formula  symmetry  theory  distance to the next valence band [eV]
CuOPmS  P4/nmm  r2SCAN  0.00
K2NiF4-type Ba$_2$O$_4$Zr  -  r2SCAN  0.27
Ga$_2$MgTe$_4$  P$\bar{4}$2m  r2SCAN+rVV10  0.00
TbHoCF2  P3m1  r2SCAN  0.00
C10H8N2O2  Pc  r2SCAN+rVV10  0.00
AlCa$_2$F$_9$Pb  P$\bar{1}$  r2SCAN+rVV10  0.03
Cs$_2$F$_6$HgPd  I4/mmm  r2SCAN  0.46
ClF$_2$NaSn  P2$_1$/m  r2SCAN  0.35
LaCoH6  R-3m  r2SCAN  0.08
BrRhTe  P3m1  r2SCAN+rVV10  0.55
GaNOZn  Pca2$_1$  r2SCAN  0.00
ClO$_4$SeY  C2/m  r2SCAN  0.31